NbFeNiAs [Pmm2, No. 25] by r²SCAN+rVV10 → unit cell volume (Z = 4) 227.7 Å³
LaCaSi4 [P6/mmm, No. 191] by PET-OMat-S (machine-learned potential) → unit cell volume 126.5 Å³, number of formula units Z 1
Hf2Cu6C [Fm-3m, No. 225] by PET-OMat-S (machine-learned potential) → unit cell volume (36 atoms) 481.6 Å³
rhombohedral BiAlO3 [R3c] by r²SCAN+rVV10 → unit cell volume (hexagonal axes) 329.4 Å³, number of formula units Z 6
TiPdPtTe3Se3 [R3, No. 146] by rVV10 → unit cell volume (hexagonal axes, Z = 3) 677.2 Å³, volume per atom 25.08 Å³
Sc2InAl2N5 [C2/m, No. 12] by DFT (PBEsol) → unit cell volume 413.0 Å³, number of atoms in the cell 40
Ca2Y2O5 [Cmcm, No. 63] by DFT (r2SCAN) → unit cell volume (36 atoms) 509.0 Å³
LaPt2Au2 [Immm] by DFT (PBEsol) → unit cell volume 198.2 Å³, number of atoms in the cell 10
BaScSiF [P4/nmm, No. 129] by DFT (r2SCAN) → unit cell volume (Z = 2) 201.2 Å³
Mg2NiRu3Sn2 [Pn-3m] by DFT (r2SCAN) → unit cell volume 243.7 Å³, number of formula units Z 2, volume per atom 15.23 Å³
elpasolite Cs2LiYCl6 by DFT (PBEsol) → unit cell volume 1112 Å³, number of atoms in the cell 40, volume per atom 27.79 Å³
FeAl(BO3)2 [R32, No. 155] by r²SCAN+U → unit cell volume (hexagonal axes) 507.6 Å³, number of atoms in the cell 60, volume per atom 8.460 Å³
AgAl [Pmma, No. 51] by EAM (force field) → unit cell volume 67.92 Å³, number of formula units Z 2
Cs2Sr3I8 [R-3m, No. 166] by DFT (r2SCAN) → unit cell volume (hexagonal axes, Z = 3) 2414 Å³, volume per atom 61.91 Å³
K6Na6WO6 [R-3, No. 148] by DFT (r2SCAN) → unit cell volume (hexagonal axes, 57 atoms) 1430 Å³, volume per atom 25.08 Å³
Hf6TaIn3C6Bi2 [P-3m1] by r²SCAN+rVV10 → unit cell volume (18 atoms) 310.3 Å³
BaCaCuIn [R3m, No. 160] by DFT (PBEsol) → unit cell volume (hexagonal axes) 402.1 Å³, number of formula units Z 3
hcp Ag [P63/mmc, No. 194] by PET-OMAD-S (machine-learned potential) → unit cell volume 33.28 Å³, number of atoms in the cell 2
In4AsSb3 [Pmm2, No. 25] by PET-OMat-S (machine-learned potential) → unit cell volume (8 atoms) 277.8 Å³
Al5InP3As3 [P1, No. 1] by GFN1-xTB (tight binding) → unit cell volume 266.0 Å³, number of formula units Z 1
Ga2O3 [P3121] by vdW-DF-C09 → unit cell volume (Z = 3) 194.9 Å³
alpha-Rh2O3 by DFT (PBE) → unit cell volume (hexagonal axes, Z = 6) 326.8 Å³
Ti5HfCN5 [P3m1, No. 156] by GFN1-xTB (tight binding) → unit cell volume 113.4 Å³, number of atoms in the cell 12
Na [Im-3m] by DFT (PBEsol) → unit cell volume (2 atoms) 72.53 Å³